Calculated properties

When electron carriers in InAlS3 (space group Cmc2_1) is calculated with HSE06 + spin-orbit coupling, the Seebeck coefficient (1e+18 cm⁻³ doping, 900 K) is -577 μV K⁻¹, the Seebeck coefficient (1e+19 cm⁻³ doping, 900 K) is -383 μV K⁻¹, the Seebeck coefficient (1e+20 cm⁻³ doping, 900 K) is -222 μV K⁻¹ and the Seebeck coefficient (1e+21 cm⁻³ doping, 900 K) is -132 μV K⁻¹.

When hole transport in TlIn3S5 (space group C2/m) is calculated with HSE06 + spin-orbit coupling, the Seebeck coefficient (1e+18 cm⁻³ doping, 900 K) is 744 μV K⁻¹, the Seebeck coefficient (1e+19 cm⁻³ doping, 900 K) is 546 μV K⁻¹, the Seebeck coefficient (1e+20 cm⁻³ doping, 900 K) is 350 μV K⁻¹ and the Seebeck coefficient (1e+21 cm⁻³ doping, 900 K) is 174 μV K⁻¹.

When hole transport in tribarium tungstate (space group C2/m) is calculated with r2SCAN + spin-orbit coupling, the Seebeck coefficient (1e+18 cm⁻³ doping, 900 K) is 777 μV K⁻¹, the Seebeck coefficient (1e+19 cm⁻³ doping, 900 K) is 579 μV K⁻¹, the Seebeck coefficient (1e+20 cm⁻³ doping, 900 K) is 383 μV K⁻¹ and the Seebeck coefficient (1e+21 cm⁻³ doping, 900 K) is 202 μV K⁻¹.

When electron carriers in Fe(C4H4N8)(SCN)2·2H2O (space group P-1) is calculated with HSE06 + spin-orbit coupling (remark: The electrons are so heavy that they may hop rather than move in bands, which the calculation assumes), the Seebeck coefficient (1e+18 cm⁻³ doping, 900 K) is -748 μV K⁻¹, the Seebeck coefficient (1e+19 cm⁻³ doping, 900 K) is -550 μV K⁻¹, the Seebeck coefficient (1e+20 cm⁻³ doping, 900 K) is -351 μV K⁻¹ and the Seebeck coefficient (1e+21 cm⁻³ doping, 900 K) is -140 μV K⁻¹.